First-principles data

crystal & space group & case & method & remark & result \\
\hline
film of rhombohedral InSe(0001) on rhombohedral Al$_2$O$_3$(0001) & - & - & r2SCAN+rVV10 & - & work of separation (WoS) 0.371 J/m2; shortest interfacial contact distance 2.79 Å; interface dipole Δ -0.294 eV \\
Pu$_{2}$NaBr$_{6}$ & No. 146 & - & r2SCAN+rVV10 & - & effective mass of electrons 12.00 m_e \\
Cu6GeWS8 & P63mc & at 300 K & r2SCAN & - & lattice thermal conductivity along the a axis within a single 100 nm grain 2.5 W/m·K; phonon thermal conductivity in the b direction inside one 100 nm grain 2.5 W/m·K; phonon thermal conductivity in the c direction inside one 100 nm grain 2.1 W/m·K \\
MgHf3N & Pm-3m & - & LDA & - & bulk modulus B 160 GPa \\
tetragonal Rb$_2$TlVSe$_4$ & I$\bar{4}$2m, no. 121 & - & r2SCAN+rVV10 & - & energy above the ground-state hull 26 meV per atom; E$_{coh}$ 3.50 eV per atom; crystal density 4.87 g cm⁻³; DFT+SOC formation energy -1.020 eV per atom \\
hexagonal Sn$_4$AlC$_2$Se & P$\bar{6}$m2, no. 187 & - & r2SCAN & - & crystal density 6.699 g cm⁻³; average distance from each atom to its closest neighbor 2.565 Å; a-axis lattice constant 3.567 Å; cell length c 13.61 Å; average Sn-site bond length (3 nearest neighbors) 2.452 Å \\
tetragonal Y$_8$CuGe$_5$ & I$\bar{4}$, no. 82 & - & r2SCAN & - & resistivity–mean free path product along the worst axis 99.4 ×10⁻¹⁶ Ω m²; charge-current spin polarization P$_j$ 25 % \\
MoTe$_2$/MoSSe vdW heterojunction & - & - & r2SCAN+rVV10 & - & interface binding energy 17.32 meV Å⁻²; interfacial distance 3.743 Å; interface dipole Δ -0.016 eV \\
hexagonal LaIrZn & P$\bar{6}$m2, no. 187 & - & rev-vdW-DF2 & - & lowest zone-centre optic mode frequency (negative when imaginary) 58.92 1/cm \\
tetragonal Y$_5$Pd$_4$In & P4/mmm, no. 123 & - & HSE12s & - & calculated energy band gap 0.00 eV \\
monoclinic CaNiIn & C2/m, no. 12 & - & r2SCAN & - & real part ε$_1$ of the complex permittivity for 633 nm light -5.6; imaginary relative permittivity (2nk) at 633 nm 14 \\
monoclinic HfO$_2$ & P2$_1$/c, no. 14 & fluorine–scandium complex (F$_{\mathrm{i}}$–Sc$_{\mathrm{Hf}}$) & HSE06 & Sc_Hf–F_i(0) can rearrange into a lower defect; the host may rearrange around Sc_Hf–F_i(0); Sc_Hf–F_i can rearrange into a lower defect; the host may rearrange around Sc_Hf(+1); F_i(+1) can rearrange into a lower defect; F_i can rearrange into a lower defect & binding energy of the complex for Fermi level at the host's own trapped hole's level (positive means attraction) 0.34 eV \\